| compound | symmetry | theory | result |
|---|---|---|---|
| W3V | Fm-3m | PET-OMat-S (machine-learned potential) | unit-cell volume (Z = 4) 247.5 Å³ |
| CdZnSe$_{2}$ | P3m1, no. 156 | DFT-PBEsol | volume of the unit cell (4 atoms) 100.8 Å³ |